Computed values

r2SCAN meta-GGA run on Rb7Ba2Ni in No. 12 finished: net moment = 0.42 μB/formula unit
r2SCAN meta-GGA run on YSc2Cu in Cmcm finished: net moment = 0.00 μB/formula unit
r2SCAN meta-GGA run on Cu2SiO3(O2) in No. 13 finished: net moment = 0.00 μB/formula unit
PBE+U run on Ba4V2O9 in P63/m finished: net moment = 0.00 μB/formula unit
r2SCAN meta-GGA run on Y2AgIn2 in No. 194 finished: net moment = 0.00 μB/formula unit
r2SCANh run on WMo2O6 in No. 14 finished: net moment = 0.00 μB/formula unit
r2SCAN meta-GGA run on V12Ga3Sn in No. 47 finished: net moment = 0.00 μB/formula unit
r2SCAN+U+rVV10 run on Mn4(As3O6)(OH)5 in No. 2 (remark: the magnetic order is undecided) finished: net moment = 0.00 μB/formula unit
r2SCAN meta-GGA run on TlCrSiO4 in No. 198 (remark: another spin order may be lower) finished: net moment = 3.00 μB/formula unit
r2SCAN meta-GGA run on CsGaF4 in No. 59 finished: net moment = 0.00 μB/formula unit
r2SCAN+rVV10 run on Na2CuSbSe4 in No. 121 finished: net moment = 0.00 μB/formula unit
r2SCAN meta-GGA run on Ca2Pt in No. 62 finished: net moment = 0.00 μB/formula unit